r2SCAN+rVV10 gives the (101) tetragonal SrPd$_{2}$Bi$_{2}$ surface (P4/nmm) (Sr termination above PdBi) a surface energy of 0.90 J/m².
DFT (r2SCAN) gives the (113) tetragonal SmBi$_{3}$O$_{4}$Cl$_{4}$ surface (P4mm) a surface energy of 0.53 J/m².
r2SCAN+rVV10 gives the (2-1-11) surface of YAl3Te6 (P-31c) a surface energy of 0.39 J/m².
DFT (r2SCAN) gives the (011) monoclinic Ba(N$_{3}$)$_{2}$ surface (P2$_{1}$/m) (4 N termination above N) a surface energy of 0.27 J/m².
DFT (r2SCAN) gives the (011) monoclinic Na$_{3}$AuGa$_{4}$Si$_{8}$O$_{24}$ surface (P2) a surface energy of 0.80 J/m².
BEEF-vdW gives the (100) tetragonal In$_{4}$GaAsSb$_{4}$ surface (I$\bar{4}$m2) (d$_{slab}$ = 9.0 Å) (remark: doubtful: it includes the strain energy of another functional's geometry) a surface energy of 0.40 J/m².
r2SCAN+rVV10 gives the (001) monoclinic BiSbAsTe$_{3}$SI surface (Pm) a surface energy of 0.15 J/m².
SevenNet-l3i5 (machine-learned potential) predicts that the (110) tetragonal V$_{5}$WRu$_{4}$ surface (P4/mmm) (d$_{slab}$ = 8.5 Å) has a surface energy of 1.96 J/m².
DFT (r2SCAN) predicts that the (10$\bar{1}$0) hexagonal Zr$_{5}$CuBi$_{3}$ surface (P6$_{3}$/mcm) has a surface energy of 1.03 J/m².
DFT (r2SCAN) predicts that the (001) surface of Pd2Sn (Pnma) (ending in Pd over Sn) has a surface energy of 1.31 J/m².
r2SCAN+D4 predicts that the (010) monoclinic C$_{2}$F$_{6}$ surface (C2/m) has a surface energy of 0.06 J/m².
optB88-vdW predicts that the (001) tetragonal ordered Ta$_{2}$Se$_{0.5}$S$_{0.5}$ surface (P4mm) has a surface energy of 0.28 J/m².
DFT-PBEsol gives the (10$\bar{1}$3) trigonal Hf$_{2}$Ru surface (P$\bar{3}$m1) a surface energy of 1.74 J/m².
DFT (r2SCAN) predicts that the (110) monoclinic Li$_{3}$CuGa$_{4}$Si$_{8}$O$_{24}$ surface (C2) has a surface energy of 0.84 J/m².
DFT-PBEsol gives the (221) tetragonal Nb$_{4}$CoSi surface (P4/mcc) (treated as non-magnetic) a surface energy of 2.81 J/m².
DFT (r2SCAN) predicts that the (100) orthorhombic YMg$_{2}$In$_{3}$ surface (Cmmm) has a surface energy of 0.84 J/m².
rMS-RPBEl predicts that the (100) orthorhombic HfNb$_{2}$B$_{4}$ surface (Immm) (d$_{slab}$ = 7.9 Å) (remark: doubtful: it includes the strain energy of another functional's geometry) has a surface energy of 3.35 J/m².
r2SCAN+rVV10 gives the (101) surface of La2SbN (P4/nmm) (ending in Sb over La) a surface energy of 1.12 J/m².
r2SCAN+rVV10 gives the (100) tetragonal BaAuNiSn$_{2}$ surface (P4/nmm) (d$_{slab}$ = 4.7 Å) a surface energy of 0.84 J/m².
DFT (r2SCAN) predicts that the (230) surface of BiCu3S4 (Pmn21) has a surface energy of 0.28 J/m².
DFT (r2SCAN) gives the (100) anticotunnite Li$_{2}$O surface (Li termination above Li and 2 O) a surface energy of 0.81 J/m².
r2SCAN+rVV10 predicts that the (3$\bar{2}$$\bar{1}$2) rhombohedral K$_{2}$Ba$_{6}$Cd$_{7}$Sn$_{9}$Ge$_{30}$ surface (R3) (remark: perhaps lowered by a distortion) has a surface energy of 0.78 J/m².
DFT (r2SCAN) predicts that the (010) surface of Hf2TiN2 (C2/m) has a surface energy of 1.77 J/m².
DFT (r2SCAN) gives the (110) orthorhombic AgPdGaO$_{4}$ surface (Imma) (half a layer of Ag termination above 2 O) a surface energy of 1.11 J/m².
r2SCAN+U gives the (110) monoclinic K$_{2}$Mn$_{3}$F$_{8}$ surface (C2/m) a surface energy of 0.39 J/m².
DFT (r2SCAN) predicts that the (211) surface of Os3Si4P3 (Im-3m) (remark: may be polar) has a surface energy of 1.68 J/m².
DFT (r2SCAN) gives the (121) orthorhombic La$_{6}$Ni$_{2}$Bi surface (Immm) (treated as non-magnetic) a surface energy of 0.69 J/m².
DFT (r2SCAN) predicts that the (131) surface of Y6Sb5Se (C2/m) has a surface energy of 0.57 J/m².
r2SCAN+rVV10 predicts that the (100) monoclinic Er(OH)$_{2}$Cl surface (P2$_{1}$/m) (O termination above H) has a surface energy of 0.55 J/m².
DFT (r2SCAN) predicts that the (001) monoclinic Sc$_{6}$Se$_{2}$S surface (P2$_{1}$/c) has a surface energy of 1.09 J/m².
r2SCAN+U gives the (010) surface of Cs2Ni(NO3)4 (P-1) (ending in half a plane of O over half a plane of O, half a plane of O, N, half a plane of O and N) a surface energy of 0.28 J/m².
DFT (r2SCAN) predicts that the (21-31) surface of Sr2Rh12Sn7 (P-6) has a surface energy of 1.36 J/m².